Simulation summary

We ran HSE06 hybrid DFT on BiY$_{3}$O$_{7}$ (Cmcm) and found that its cell volume V (Z = 4) is 602.8 Å³ and its volume per atom is 13.70 Å³.
When NbNiYO$_{5}$ (C2/c) is calculated with r2SCAN+U, the unit-cell volume is 741.8 Å³ and the number of formula units Z is 8.